First-principles data

Task: estimate the DFT (PBEsol) result for monoclinic InAl$_2$NAsP [#6].
Answer: unit-cell volume (Z = 2) 231.6 Å³

Q: What does r2SCAN meta-GGA give for trigonal Sc$_2$Re [#147]?
A: The unit-cell volume (69 atoms) is 1408 Å³.

Q: What does rigid-ion Morse (force field) give for rhombohedral gadolinium(III) oxide (Gd$_2$O$_3$) [#167]?
A: The unit-cell volume (hexagonal axes) is 459.8 Å³ and the number of formula units Z is 6.

Q: What does r²SCAN+rVV10 give for Hg3BeSe4 [P-43m]?
A: The unit-cell volume (Z = 1) is 203.8 Å³ and the volume per atom is 25.48 Å³.